At the r2SCAN level, Sr3PtGa3Ge2 (space group P-62m) shows a density of states at the Fermi level with spin-orbit coupling of 0.35 per eV per atom.
According to r2SCAN, BaPd2Au (space group R-3m) has an unscreened intraband plasma energy of 2.57 eV, a minimum unscreened plasma energy over polarizations of 2.39 eV, a first (lowest) plasmon energy of 23.42 eV, a solar-weighted absorptance of an optically thick sample of 49 %, a visible light transmittance of a 10 nm film of 25 % and an energy width ΔE of the hyperbolic window of 0.00 eV.
According to PBEsol, Nb1 O4 Sc1 (space group Cmmm, orthorhombic) has an ω_max(Γ) of the simulation cell of 794.9 cm⁻¹.
At the PBE0 level, Ba4 Ca1 Te5 (space group I4/mmm, tetragonal) ((110) plane strained biaxially by +2.4%, remaining dimensions unchanged) shows a computed bandgap of 2.99 eV.
According to HSE06, a nearest-neighbor N_O–v_La pair in hexagonal La2O3 (remark: the host may rearrange around N_O–v_La(0); the host may rearrange around v_La(0)) has an E_bind (positive if bound) for neutral pair from neutral constituents of 4.02 eV.
According to r2SCAN, MgRu2Si2 (space group P4/mbm) has a modulus of the ruthenium nuclear quadrupole coupling e²Qq/h of 57.9 MHz, a maximum ruthenium nuclear quadrupole resonance (NQR) frequency of 16.6 MHz, a principal component of the electric field gradient at the silicon site of -2.18 ×10²¹ V/m² and a Si quadrupolar asymmetry parameter ηQ of 0.89.
At the r2SCAN level, SrAuZnGa2 (space group I-4m2) shows a Sr 4d projected DOS at the Fermi level (states/eV per Sr atom) of 0.51, an Au 5d projected DOS at the Fermi level (states/eV per Au atom) of 0.12, a Zn 3d projected DOS at the Fermi level (states/eV per Zn atom) of 0.014, a Ga 4s projected DOS at the Fermi level (states/eV per Ga atom) of 0.052 and a Ga 4p projected DOS at the Fermi level (states/eV per Ga atom) of 0.54.
According to r2SCAN, Hf4 In1 Sn1 (space group Cmmm, orthorhombic) has an average volume of hafnium atoms by Bader partitioning of 19.5 Å3, an average volume of indium atoms by Bader partitioning of 24.8 Å3 and an average volume of tin atoms by Bader partitioning of 28.0 Å3.
At the r²SCAN+rVV10 level, Ba2IrBiN (space group P4/mmm) shows a modulus of the bismuth nuclear quadrupole coupling e²Qq/h of 959 MHz, a maximum bismuth nuclear quadrupole resonance (NQR) frequency of 160 MHz, a principal component of the electric field gradient at the nitrogen site of -6.27 ×10²¹ V/m², a N quadrupolar asymmetry parameter ηQ of 0.00, a modulus of the nitrogen nuclear quadrupole coupling e²Qq/h of 3.10 MHz and a maximum nitrogen nuclear quadrupole resonance (NQR) frequency of 2.32 MHz.
According to PBEsol, Ga3BP4 (space group R3m) (at 5 GPa) has an a-axis lattice constant of 3.626 Å, a lattice parameter c of 36.02 Å, a theoretical density of 4.176 g cm⁻³, an avg. NN distance rNN of 2.172 Å, a minimum first-shell coordination distance d_min of Ga of 2.266 Å and a longest Ga bond length in the first coordination shell of 2.311 Å.
According to r²SCAN with HSE06 band edges, F_S in chalcopyrite CuAlS2 (at the chemical potential limit most favorable to the defect) (remark: further charges may be stable) has a defect formation energy at mid-gap of 2.09 eV.
At the r2SCAN level, a (110)-oriented surface of Eu1 Ge2 (space group Cmmm, orthorhombic) (terminated by half a plane of Eu, with Ge beneath) shows an on-site magnetic moment μ of the outermost Eu atoms of 6.85 μ_B.